Calculated properties

At the r²SCAN level, TiSi4C5 (P3m1) shows a unit-cell volume (10 atoms) of 108.7 Å³.
According to r2SCAN+U+rVV10, Cl6 Co2 Cu1 Na1 (No. 15) has a cell volume V (40 atoms) of 932.8 Å³.
According to rVV10, SnGeSe3 (P21/c) has a volume of the unit cell of 569.8 Å³ and a number of atoms in the cell of 20.
According to GGA-PBEsol, Al1 Ga4 P5 (No. 44) has a cell volume V of 408.5 Å³ and a number of formula units Z of 2.
According to GGA-PBE, Cs1 I6 Rb1 Sn2 (No. 123) has a conventional cell volume of 497.7 Å³ and a number of formula units Z of 1.
According to r2SCAN+rVV10, Br2 Ca5 S4 (No. 164) has a conventional cell volume (Z = 1) of 277.6 Å³ and a volume per atom of 25.24 Å³.
According to PET-OMat-S (machine-learned potential), Ga1 La1 Ni4 (No. 187) has a volume of the unit cell of 89.81 Å³ and a number of formula units Z of 1.
At the PET-OMat-S (machine-learned potential) level, Fe2 Sn1 Zr1 (No. 225) shows a unit cell volume of 242.9 Å³ and a number of formula units Z of 4.
According to HSE03, Hf1 V4 W1 (No. 216) has a volume of the conventional unit cell of 356.7 Å³ and a number of atoms in the cell of 24.
According to PET-OMAD-S (machine-learned potential), In3AlSb2As2 (C2) has a unit cell volume of 476.0 Å³, a number of formula units Z of 2 and a volume per atom of 29.75 Å³.
According to r2SCAN+rVV10, M-type yttrium tantalate has a unit cell volume of 291.4 Å³ and a number of atoms in the cell of 24.
At the r²SCAN level, Pb2 Se1 Sn1 Te2 (No. 164) shows a volume of the unit cell of 193.0 Å³ and a number of formula units Z of 1.
According to PET-OMat-S (machine-learned potential), HfTiNiSi3 (Pm) has a cell volume V of 89.72 Å³ and a number of atoms in the cell of 6.
According to r2SCAN+U+rVV10, Cl6 Fe1 In1 Rb1 (No. 5) has a cell volume V of 526.1 Å³ and a number of atoms in the cell of 18.
According to r²SCAN, Ag3 Y3 Zn2 (No. 189) has a unit-cell volume of 176.0 Å³ and a number of atoms in the cell of 8.
At the r2SCAN+D3 level, arsenic pentachloride (No. 1) shows a unit cell volume (12 atoms) of 379.7 Å³.
At the HSE level, ScPdSn (F-43m) shows a volume of the unit cell of 258.5 Å³, a number of atoms in the cell of 12 and a volume per atom of 21.54 Å³.
According to r²SCAN, Bi2 S2 Se1 (No. 71) has a unit cell volume (Z = 2) of 301.4 Å³.
According to LDA, Ca2I3Br (P-3m1) has a cell volume V of 192.9 Å³, a number of formula units Z of 1 and a volume per atom of 32.14 Å³.
According to GGA-PBEsol, PbHg3S4 (I-42m) has a unit cell volume of 438.5 Å³ and a number of atoms in the cell of 16.
At the r2SCAN+U level, Ba1 Co1 Na2 O8 V2 (No. 147) shows a volume of the conventional unit cell (Z = 1) of 186.2 Å³ and a volume per atom of 13.30 Å³.
According to r2SCANh, Bi2 Br3 Li1 O2 (No. 139) has a unit cell volume of 345.3 Å³, a number of formula units Z of 2 and a volume per atom of 21.58 Å³.
According to GGA-PBEsol, TiIrGe (Pnma) has a cell volume of 180.0 Å³ and a number of atoms in the cell of 12.
According to PET-OMat-S (machine-learned potential), C14 Laves phase NbFe2 has a unit-cell volume (12 atoms) of 156.8 Å³ and a volume per atom of 13.07 Å³.
At the HSE level, Ga2 Ge1 Zr1 (No. 123) shows a unit cell volume of 69.78 Å³ and a number of formula units Z of 1.
At the MACE-MPA-0 (machine-learned potential) level, Cd1 Ga1 S1 Sb1 (No. 160) shows a unit cell volume (hexagonal axes, 12 atoms) of 337.0 Å³ and a volume per atom of 28.09 Å³.
At the r²SCAN level, LaCd2 (Fd-3m) shows a cell volume V (24 atoms) of 625.2 Å³.
At the r²SCAN level, Ga2 Zn1 Zr2 (No. 43) shows a unit cell volume (40 atoms) of 714.4 Å³ and a volume per atom of 17.86 Å³.
At the PET-MAD-S 1.6 (machine-learned potential) level, Ag1 C2 Cs1 (No. 131) shows a conventional cell volume (Z = 2) of 243.9 Å³.
According to r²SCAN, Mg2 N2 Zn1 (No. 139) has a unit cell volume (Z = 2) of 159.0 Å³.
According to vdW-DF-cx, Sc2AlBi3 (P-6m2) has a volume of the conventional unit cell of 163.1 Å³ and a number of atoms in the cell of 6.
At the r²SCAN level, D019 Ti3Sn shows a unit-cell volume (8 atoms) of 142.8 Å³.